Calculated properties

- monoclinic Cs3GeTeS3 (C2/m, #12): r2SCAN ρ 3.43 g/cm3, cohesive energy (E_coh) 3.22 eV atom⁻¹
- Ti2TaMo2 (R-3m): r2SCAN+rVV10 ρ 9.56 g/cm3, ΔE vs. competing phases -4 meV atom⁻¹, cohesive energy (E_coh) 6.17 eV atom⁻¹, D(E_F) 1.11 per eV per atom
- orthorhombic intermetallic CaMg6Al (Amm2, #38): r2SCAN (remark: elastically unstable) ρ 1.87 g/cm3
- monoclinic Mg3VN2Se2 (P2_1/c, #14): r2SCAN+rVV10 ρ 4.25 g/cm3, ΔE vs. competing phases 233 meV atom⁻¹, cohesive energy (E_coh) 4.30 eV atom⁻¹